When C2H4AlCl4Cu in Pna21 is calculated with r2SCAN+rVV10, the electron effective mass along [001] is 2.5 m_0, the effective electron mass in the a direction is 2.6 m_0 and the me* along b is 4.6 m_0.
When PbSe in Cm is calculated with r2SCAN+rVV10, the conduction-band effective mass normal to the (001) plane is 0.23 m_0, the effective electron mass in the a direction is 0.35 m_0 and the me* along b is 0.42 m_0. In the lab, PbSe (NaCl type, Fm-3m) shows an electron mass of 0.3 m_e (300 K, density-of-states).